NiRhF6 [R-3] (at 600 K) was studied in r2SCAN+U, where its lattice thermal conductivity κ_L of an individual 100 nm crystallite along the a axis equals 3.6 W/mK, its lattice thermal conductivity along the b axis within a single 100 nm grain equals 3.6 W/mK and its κ_L ∥ c (within one 100 nm grain) equals 5.0 W/mK. monoclinic MoS3O9 [Cc] was studied in r2SCAN+U, where its hole effective mass along a equals 5.7 m_0, its hole mass along the b-axis equals 12 m_0 and its out-of-plane hole effective mass (⊥ ab) equals 36 m_0. tetragonal Pb2CsF5 (100) [I4/mmm] (11.8 Å thick) was studied in DFT-r2SCAN (remark: doubtful: the cell's symmetry or starting geometry may have kept it from a lower structure), where its surface ionisation energy equals 5.21 eV. Within r2SCAN + SOC, holes in Rb2SiS3 [C2/m] is found to have a thermopower S with 1e+18 carriers/cm³ at 900 K of 806 uV/K, a thermopower S with 1e+19 carriers/cm³ at 900 K of 608 uV/K, a thermopower S with 1e+20 carriers/cm³ at 900 K of 410 uV/K and a thermopower S with 1e+21 carriers/cm³ at 900 K of 213 uV/K. Rb2TiBr6 [I4/m] was studied in DFT-HSE06, where its calculated bandgap equals 2.65 eV. Within DFT-r2SCAN, cubic IrNbTa2 [Fm-3m] is found to have a volume of 16.7 Å3/atom. Within r2SCAN with HSE06 band edges, F on O's site in MgSeO3 [Pnma] (site 8d at 0.18 0.08 0.36, in the growth that favours it most) is found to have a defect formation energy at the valence band maximum (q = +1) of -0.58 eV, a defect formation energy at the valence band maximum (q = 0) of 1.83 eV and a defect formation energy at the valence band maximum (q = -1) of 5.48 eV. orthorhombic Ga2EuSe4 [Fddd] was studied in revPBE, where its spin magnetic moment of Eu equals 6.89 Bohr magnetons. Within r2SCAN + SOC, holes in Ba3SrMg4F16 [Cm] (remark: The holes are so heavy that they may hop rather than move in bands, which the calculation assumes) is found to have a thermopower S with 1e+18 carriers/cm³ at 900 K of 838 uV/K, a thermopower S with 1e+19 carriers/cm³ at 900 K of 640 uV/K, a thermopower S with 1e+20 carriers/cm³ at 900 K of 442 uV/K and a thermopower S with 1e+21 carriers/cm³ at 900 K of 247 uV/K. triclinic Fe11O12 (010) [P-1] (top layer O, then Fe4O3) was studied in r2SCAN+U, where its depth of empty surface states below the conduction band minimum equals 0.16 eV and its isotropic surface stress f (tensile positive) equals 0.8 N/m. Within DFT-r2SCAN, orthorhombic ordered Ta0.75Nb0.25Mo2 [Immm] is found to have an ω_p of 6.63 eV, a root-mean-square Fermi velocity of 8.38 ×10⁵ m/s, an interconnect figure of merit ρλ of 9.84 ×10⁻¹⁶ Ω m², a minimum plasma energy ħω_p of 6.32 eV, a maximum plasma frequency of 6.78 eV and a figure of merit ρλ along the optimal transport axis of 9.40 ×10⁻¹⁶ Ω m². hexagonal Pd6Ca2Sb3 [P-62m] was studied in DFT-r2SCAN, where its unscreened Drude plasma energy equals 2.98 eV, its smallest principal Drude plasma energy ħω_p equals 2.77 eV, its lowest plasmon energy equals 11.11 eV, its LSPR quality factor −ε′/ε″ (λ = 633 nm) equals 0.01, its solar absorptivity of the opaque material equals 44 % and its T_vis of a 10 nm film equals 25 %. Within DFT-PBEsol, ScPdAg [I4mm] is found to have a lowest optical-branch frequency at the BZ center (negative for an imaginary mode) of 127.5 cm-1, a phonon-induced electrical resistivity parallel to the basal plane at room temperature of 16.38 μΩ-cm, a c-axis electron-phonon resistivity at room temperature of 15.53 μΩ-cm, an electron-phonon coupling constant λ of 0.270 and a mean free path l_e of conduction electrons at room temperature of 8.103 nm. Within DFT-HSE06, H in an interstitial position (H(i)) in monoclinic WYN3 [C2/c] is found to have a trap level E_t − E_v (+1/0) of 2.74 eV, a trap depth E_c − E_t (+1/0) of 0.63 eV, a trap level E_t − E_v (0/−1) of 3.07 eV and a trap depth E_c − E_t (0/−1) of 0.31 eV. tetragonal AlIr2Co2Hf2Mg [P-4m2] was studied in DFT-r2SCAN, where its unsigned quadrupole coupling constant (QCC) of Co equals 3.91 MHz, its max. NQR freq. (Co) equals 0.827 MHz, its EFG V_zz (Al) equals 0.06 ×10²¹ V/m², its quadrupole asymmetry parameter for aluminum equals 0.65, its unsigned quadrupole coupling constant (QCC) of Al equals 0.208 MHz and its max. NQR freq. (Al) equals 0.058 MHz. ScIrIn [P-62m] was studied in DFT-r2SCAN, where its bulk modulus B_0 equals 135 GPa.